Co2 Ga2 Ir2 Mn1 Zn1 (#99) | PBEsol (remark: another spin order may be lower) | net magnetisation: 3.96 μB per formula unit